First-principles data

| crystal | space group | case | method | result |
|---|---|---|---|---|
| Al4SiC4 | P63mc | - | r2SCAN meta-GGA | electron effective mass for density of states calculations 0.77 mₑ; effective density of states for electrons at T = 300 K 1.7e+19 per cm³; energy of the next conduction band above the lowest one 0.09 eV; effective mass of holes 2.4 mₑ; effective hole mass for density of states calculations 5.2 mₑ; valence-band effective DOS at 300 K 3e+20 per cm³ |
| W₂Ta₂O₁₁ | R3̄m | W 4f7/2 level | HSE06 hybrid DFT | binding energy relative to the valence band maximum 31.95 eV |
| ZnFeC₂O₆ | P1̄ | - | r2SCAN+U | C44 44.5 GPa; C55 39.5 GPa; C66 49.0 GPa; C14 -17.2 GPa; C15 -3.3 GPa; C16 -1.8 GPa |
| CdSbP | C2 | hydrogen at an interstitial site, growth conditions most conducive to defect formation | r2SCAN+rVV10 with HSE06 band edges | defect formation energy at the valence band maximum (q = +1) 0.60 eV; defect formation energy at the valence band maximum (q = 0) 1.31 eV; defect formation energy at the valence band maximum (q = -1) 2.44 eV |
| K₂S₃ (100) | Cmc2₁ | 3.6 Å slab | r2SCAN meta-GGA | theoretical E_g^dir 2.321 eV |
| Ti₂LaSr₃O₈ | P1 | - | r2SCAN+U | antiferromagnetic transition temperature 81 K; T_MFA 188 K; paramagnetic Curie temperature θ_p -166 K; spin-wave bandwidth 103 meV; maximum spin wave speed c_max 61 km s⁻¹ |
| RhK₂F₆ | P3̄m1 | - | r2SCAN meta-GGA | mean onsite force constant of the potassium atoms 32 N/m; mean onsite force constant of the rhodium atoms 768 N/m; mean onsite force constant of the fluorine atoms 118 N/m |
| UMn₂Li₃Se₆ | C2/m | - | r2SCAN meta-GGA | formation energy from the elements -1.28 eV atom⁻¹ |